First-principles data

At the HSE06 + SOC level, BiCuOTe (P4/nmm) shows an undoped electrical conductivity over relaxation time at 300 K of 0.049 ×10¹⁸ per Ω m s, an undoped electrical conductivity over relaxation time at 600 K of 1.4 ×10¹⁸ per Ω m s and an undoped electrical conductivity over relaxation time at 900 K of 5.6 ×10¹⁸ per Ω m s.
At the HSE06 + SOC level, kesterite AgCuZnSnSe4 shows an undoped electrical conductivity over relaxation time at 600 K of 0.0025 ×10¹⁸ per Ω m s and an undoped electrical conductivity over relaxation time at 900 K of 0.052 ×10¹⁸ per Ω m s.
At the r²SCAN + SOC level, monoclinic BiInS2 (C2/c, No. 15) (remark: The undoped crystal's own electrons and holes change the coefficient by 10 μV/K or more up to 10²¹ per cm³ at 300 K, up to 10²¹ at 600 K and up to 10²¹ at 900 K, and the second set's often at heavier doping and lower temperature too. Those values, of which some even have their sign reversed, hang on the overlap, and on giving electrons and holes the same relaxation time. r2SCAN can close a real gap. HSE06 gives these bands no gap) shows a relaxation-time-normalized electrical conductivity of the undoped crystal along its most conductive axis at 300 K of 370 ×10¹⁸ per Ω m s, a relaxation-time-normalized electrical conductivity of the undoped crystal along its most conductive axis at 600 K of 370 ×10¹⁸ per Ω m s, a relaxation-time-normalized electrical conductivity of the undoped crystal along its most conductive axis at 900 K of 370 ×10¹⁸ per Ω m s, an undoped electrical conductivity over relaxation time along the second principal axis at 300 K of 350 ×10¹⁸ per Ω m s, an undoped electrical conductivity over relaxation time along the second principal axis at 600 K of 350 ×10¹⁸ per Ω m s and an undoped electrical conductivity over relaxation time along the second principal axis at 900 K of 350 ×10¹⁸ per Ω m s.
According to r²SCAN + SOC, cubic La2Pt2O7 (Fd-3m, No. 227) (remark: The undoped crystal's own electrons and holes change the coefficient by 10 μV/K or more up to 10¹⁹ per cm³ at 900 K, and the second set's often at heavier doping and lower temperature too. Those values, of which some even have their sign reversed, hang on the gap, and on giving electrons and holes the same relaxation time. r2SCAN usually makes a gap too narrow. HSE06 gives these bands a gap of 2.43 eV; The holes are so heavy that they may hop rather than move in bands, which the calculation assumes) has an undoped electrical conductivity over relaxation time at 600 K of 0.00023 ×10¹⁸ per Ω m s and an undoped electrical conductivity over relaxation time at 900 K of 0.015 ×10¹⁸ per Ω m s.
According to r²SCAN + SOC, tetragonal bismuth copper oxysulfide (P4/nmm, No. 129) (remark: The undoped crystal's own electrons and holes change the coefficient by 10 μV/K or more up to 10¹⁹ per cm³ at 600 K and up to 10²⁰ at 900 K, and the second set's often at heavier doping and lower temperature too. Those values, of which some even have their sign reversed, hang on the gap, and on giving electrons and holes the same relaxation time. r2SCAN usually makes a gap too narrow. HSE06 gives these bands a gap of 0.97 eV) has a σaa/τ at zero doping and T = 300 K of 0.0028 ×10¹⁸ per Ω m s, a σaa/τ at zero doping and T = 600 K of 0.29 ×10¹⁸ per Ω m s, a σaa/τ at zero doping and T = 900 K of 1.7 ×10¹⁸ per Ω m s, a conductivity-to-relaxation-time ratio (undoped, c direction, 300 K) of 0.0017 ×10¹⁸ per Ω m s, a conductivity-to-relaxation-time ratio (undoped, c direction, 600 K) of 0.14 ×10¹⁸ per Ω m s and a conductivity-to-relaxation-time ratio (undoped, c direction, 900 K) of 0.62 ×10¹⁸ per Ω m s.
According to r²SCAN + SOC, monoclinic Ag2CdGeTe3Se (Cm, No. 8) (remark: The undoped crystal's own electrons and holes change the coefficient by 10 μV/K or more up to 10¹⁸ per cm³ at 300 K, up to 10¹⁹ at 600 K and up to 10²⁰ at 900 K, and the second set's often at heavier doping and lower temperature too. Those values, of which some even have their sign reversed, hang on the gap, and on giving electrons and holes the same relaxation time. r2SCAN usually makes a gap too narrow. HSE06 gives these bands a gap of 0.50 eV) has a relaxation-time-normalized electrical conductivity of the undoped crystal along its most conductive axis at 300 K of 0.063 ×10¹⁸ per Ω m s, a relaxation-time-normalized electrical conductivity of the undoped crystal along its most conductive axis at 600 K of 0.64 ×10¹⁸ per Ω m s, a relaxation-time-normalized electrical conductivity of the undoped crystal along its most conductive axis at 900 K of 2.1 ×10¹⁸ per Ω m s, an undoped electrical conductivity over relaxation time along the second principal axis at 300 K of 0.037 ×10¹⁸ per Ω m s, an undoped electrical conductivity over relaxation time along the second principal axis at 600 K of 0.44 ×10¹⁸ per Ω m s and an undoped electrical conductivity over relaxation time along the second principal axis at 900 K of 1.4 ×10¹⁸ per Ω m s.
According to r²SCAN + SOC, orthorhombic Na2AgAs (Cmcm, No. 63) (remark: The undoped crystal's own electrons and holes change the coefficient by 10 μV/K or more up to 10¹⁸ per cm³ at 900 K, and the second set's often at heavier doping and lower temperature too. Those values hang on the gap, and on giving electrons and holes the same relaxation time. r2SCAN usually makes a gap too narrow. HSE06 gives these bands a gap of 1.22 eV) has an undoped electrical conductivity over relaxation time at 600 K of 0.00051 ×10¹⁸ per Ω m s and an undoped electrical conductivity over relaxation time at 900 K of 0.026 ×10¹⁸ per Ω m s.
According to HSE06 + SOC, tetragonal Hf3Ir5B2 (P4/mbm, No. 127) has a σaa/τ at zero doping and T = 300 K of 12 ×10¹⁸ per Ω m s, a σaa/τ at zero doping and T = 600 K of 13 ×10¹⁸ per Ω m s, a σaa/τ at zero doping and T = 900 K of 14 ×10¹⁸ per Ω m s, a conductivity-to-relaxation-time ratio (undoped, c direction, 300 K) of 1600 ×10¹⁸ per Ω m s, a conductivity-to-relaxation-time ratio (undoped, c direction, 600 K) of 1600 ×10¹⁸ per Ω m s and a conductivity-to-relaxation-time ratio (undoped, c direction, 900 K) of 1500 ×10¹⁸ per Ω m s.